Simulation summary

| Compound | Symmetry | Case | Theory | Result |
|---|---|---|---|---|
| huntite-type B4Ga3O12Y | No. 155 | - | r2SCAN | one-dimensional rms displacement of Y atoms at 0 K 0.038 Å; one-dimensional rms displacement of Ga atoms at 0 K 0.036 Å; one-dimensional rms displacement of B atoms at 0 K 0.050 Å; one-dimensional rms displacement of O atoms at 0 K 0.055 Å |
| orthorhombic Ba2GeSe | No. 63 | - | r2SCAN+rVV10 | Ba 5p PDOS per atom integrated over occupied states 6.0; mean energy of the filled barium 5p states measured from the Fermi level -14.27 eV; Ge 4s PDOS per atom integrated over occupied states 1.6; mean energy of the filled germanium 4s states measured from the Fermi level -7.95 eV; Ge 4p PDOS per atom integrated over occupied states 3.5; mean energy of the filled germanium 4p states measured from the Fermi level -1.88 eV |
| orthorhombic Ag5YZn7 | No. 44 | - | r2SCAN | ε′(633 nm) -16; imaginary part of the relative permittivity at 633 nm 9.1 |
| orthorhombic AlGa6Zr | No. 65 | - | r2SCAN | D(EF) 0.34 per eV per atom |
| monoclinic F6GeHg3Te2 | No. 12 | - | r2SCAN+rVV10 | effective hole mass parallel to b 0.87 mₑ; valence-band hole effective mass at an angle of 11° to the reciprocal axis c* 1.2 mₑ; hole band mass in a direction inclined at 11° to [100] 1.9 mₑ |
| tetragonal AlO4Os | No. 109 | - | r2SCAN | E_f -2.0 eV/atom |
| orthorhombic ClLaSe | No. 62 | (001)-oriented surface, Se-terminated, with La beneath, from the bulk band edges | HSE06 | E_vac − E_CBM 3.6 eV |
| Li4Ho3YS8 | R-3m | - | r2SCAN | splitting of the top two valence bands 0.05 eV |
| FePd4CuGa2 | P4/mmm | - | r2SCAN + spin-orbit coupling | orbital moment per Pd atom (M ∥ c) 0.006 μ_B; orbital contribution to the Pd magnetic moment with spins oriented along the a axis 0.009 μ_B |
| orthorhombic Au4Pd3Y | No. 71 | - | r2SCAN | reflectance at a wavelength of 450 nm 52 %; reflectance at a wavelength of 550 nm 52 %; reflectance at a wavelength of 633 nm 51 %; reflectance at a wavelength of 650 nm 51 % |
| triclinic Au7Sn5 | No. 2 | - | r2SCAN | ⟨V_Bader⟩(Au) 22.9 Å3; ⟨V_Bader⟩(Sn) 21.1 Å3 |
| SrCaIr2Si2 | P4mm | - | r2SCAN | reflectance at a wavelength of 450 nm 33 %; reflectance at a wavelength of 550 nm 43 %; reflectance at a wavelength of 633 nm 46 %; reflectance at a wavelength of 650 nm 47 % |
| orthorhombic CaGe | No. 63 | +3% biaxial strain in the (001) plane | LDA | lowest zone-center optical phonon frequency (negative if imaginary) 80.31 1/cm |
| hexagonal Fe6P4Ti | No. 187 | - | r2SCAN | Drude plasma energy ħΩ_p 0.96 eV; Fermi-surface rms average of vF 1.49 ×10⁵ m/s; ρ0λ product 85.2 ×10⁻¹⁶ Ω m²; ωp,min 0.94 eV; largest intraband plasma frequency 1.00 eV; figure of merit ρλ along the optimal transport axis 77.1 ×10⁻¹⁶ Ω m² |
| monoclinic Au3Pd6Sb | No. 11 | 121Sb Mössbauer parameters | r2SCAN | Sb isomer shift relative to InSb 1.16 mm/s; eQV_zz(Sb) 3.37 mm/s; main component Vzz of the EFG tensor at Sb -7.68 ×10²¹ V/m²; asymmetry parameter of the electric field gradient at Sb 0.95 |
| WPt2Zn | P4/mmm | - | r2SCAN | asymmetry parameter of the electric field gradient at W 0.00; main component Vzz of the EFG tensor at Zn -1.63 ×10²¹ V/m²; asymmetry parameter of the electric field gradient at Zn 0.00; magnitude of the Zn quadrupole coupling constant 4.80 MHz; max. NQR freq. (Zn) 1.44 MHz |
| cubic AlCr4PdS8 | No. 216 | spins parallel | PBEsol | net magnetization 0.8 μB/atom |
| orthorhombic CrLiS4Zr | No. 74 | - | r2SCAN shifted to the HSE06 gap | index of refraction along a at a wavelength of 589 nm 3.16; index of refraction along b at a wavelength of 589 nm 3.31; refractive index along the c axis at 589 nm 3.12 |
| CuCr3(PO4)4 | Pm | at 300 K | r2SCAN+U | lattice heat conductivity 11 W/m·K; lattice thermal conductivity without isotope scattering 12 W/m·K; phonon thermal conductivity κph in grains of size 100 nm 6.3 W/m·K; phonon thermal diffusivity 4.6 mm²/s; volumetric specific heat at constant volume 2.50 MJ/(m³ K); specific-heat-weighted anharmonic phonon linewidth in percent of frequency 1.0 |
| monoclinic Br6NpRb2Tl | No. 14 | - | r2SCAN+U | Np 5f PDOS per atom integrated over occupied states 4.2; mean energy of the filled neptunium 5f states measured from the valence band edge -0.37 eV; Br 4p PDOS per atom integrated over occupied states 5.5; mean energy of the filled bromine 4p states measured from the valence band edge -2.38 eV |
| BaY2Si3O10 | P21/m | - | r2SCAN | one-dimensional rms displacement of Ba atoms at 298 K 0.093 Å; one-dimensional rms displacement of Y atoms at 298 K 0.074 Å; one-dimensional rms displacement of Si atoms at 298 K 0.070 Å; one-dimensional rms displacement of O atoms at 298 K 0.095 Å |
| rhombohedral AgCeSTe | No. 166 | - | r2SCAN+rVV10 shifted to the HSE06 gap | no(589 nm) 2.72; refractive index along the c axis at 589 nm 2.74 |
| monoclinic AtBr4In5 | No. 12 | - | r2SCAN+rVV10 | In 5s PDOS per atom integrated over occupied states 1.8; mean energy of the filled indium 5s states measured from the valence band edge -3.53 eV; In 5p PDOS per atom integrated over occupied states 1.0; At 6p PDOS per atom integrated over occupied states 5.1; mean energy of the filled astatine 6p states measured from the valence band edge -2.42 eV; Br 4p PDOS per atom integrated over occupied states 5.3 |
| monoclinic Ag2Cl8IrLi | No. 10 | - | r2SCAN+rVV10 | E_f -0.9 eV/atom |
| rhombohedral Cu3K2P2Rb | No. 166 | - | r2SCAN | energy above hull (E_hull) 0.0 meV/atom; E_coh per atom 3.03 eV/atom; density ρ 3.65 g/cm^3 |
| triclinic C24H40O2 | No. 2 | - | r2SCAN+rVV10 | splitting of the top two valence bands 0.38 eV |
| rhombohedral Al6Ge4PtY2 | No. 166 | - | r2SCAN | nearest-neighbour bond length d(Al–Ge) 2.51 Å; nearest-neighbour bond length d(Pt–Al) 2.51 Å; nearest-neighbour bond length d(Y–Ge) 2.95 Å |
| trigonal MoNbS6Ti | No. 156 | - | MS0 | D(E) averaged from about 0.2 eV below to about 0.2 eV above EF 0.383 states/eV per atom |
| hexagonal GeSb2Te4 | No. 166 | - | r2SCAN+rVV10 and r2SCAN | mean ε∞ 43.21 |
| orthorhombic AuCa2Sn3 | No. 69 | - | r2SCAN | reflectance at a wavelength of 450 nm 46 %; reflectance at a wavelength of 550 nm 52 %; reflectance at a wavelength of 633 nm 51 %; reflectance at a wavelength of 650 nm 50 % |
| R-3m Pt2Te3(0001) on Ibam Ba2ZnBi2(110) | - | - | r2SCAN+rVV10 | shortest distance across the interface 3.29 Å; interface dipole potential step ΔV 2.07 eV |
| CuAu-type In0.5Ga0.5P | - | - | the Bethe-Salpeter equation for an X-ray absorption spectrum (on r2SCAN's bands) | BSE absorption cross-section at the first P K-edge peak 0.34 Mb |